MACE-MPA-0 (machine-learned potential) predicts that Zr3TiO8 [Pmm2] has a unit cell volume of 138.3 Å³ and a number of formula units Z of 1.

r²SCAN gives Al2NP [P3m1] a volume of the unit cell of 59.78 Å³ and a number of atoms in the cell of 4.

HSE predicts that Hg3Mg3S5Te [P3m1] has a unit cell volume (Z = 1) of 308.1 Å³ and a volume per atom of 25.67 Å³.

r²SCAN+rVV10 predicts that Cr2RuSb6 [P21/c] has a unit cell volume (Z = 8) of 1608 Å³.

r²SCAN gives KW7Si6N18 [C2/m] a volume of the unit cell of 744.3 Å³ and a number of atoms in the cell of 64.

SevenNet-0 (machine-learned potential) predicts that In2AsSb [P4/nmm] has a unit-cell volume of 222.6 Å³ and a number of formula units Z of 2.

r²SCANh predicts that La11In8Ga12VO48 [C2] has a unit cell volume of 2139 Å³, a number of atoms in the cell of 160 and a volume per atom of 13.37 Å³.

MACE-MPA-0 (machine-learned potential) gives L12 MnPt3 [Pm-3m] a unit cell volume of 60.66 Å³ and a number of atoms in the cell of 4.

LDA gives MoIr [P4/mmm] a conventional cell volume (2 atoms) of 28.65 Å³.

r²SCAN gives Pt5Ge2 [C2/c] a unit-cell volume (28 atoms) of 454.2 Å³ and a volume per atom of 16.22 Å³.

HISS predicts that NiCo2Pt [P4/mmm] has a volume of the unit cell (4 atoms) of 52.68 Å³.

HSE gives TaPd5 [C2/m] a volume of the conventional unit cell of 181.0 Å³, a number of formula units Z of 2 and a volume per atom of 15.08 Å³.